Computed values

1. tetragonal CsInO2 [I-42d, tetragonal]: HSE06 theoretical smallest valence-to-conduction band separation at the same k-point 3.41 eV
2. CsTl2Sc3F12 [R-3m]: r²SCAN theoretical smallest valence-to-conduction band separation at the same k-point 5.79 eV, theoretical E_gap with SO coupling 5.46 eV